{"formula": "magnesium hydroxide fluoride (Mg(OH)F)", "sg": "P2₁2₁2₁", "xc": "r²SCAN", "energy above hull [meV/atom]": 0.0, "cohesive energy [eV/atom]": 4.56, "density [g/cm³]": 2.88, "experiment": "Mg(OH)F (phase not stated): density 2.743 g/cm³ (X-ray density, X-ray cell volume)"}